r²SCAN+rVV10 predicts that BaNi2P2 (#139) has a density of 5.81 g/cm³, a cohesive energy of 4.72 eV/atom and a states at Fermi level of 0.66 per eV per atom.
DFT (PBE) predicts that K3MoN3 (#12) has a density of 2.92 g/cm³, an energy above competing phases of 39 meV/atom and a cohesive energy of 3.88 eV/atom.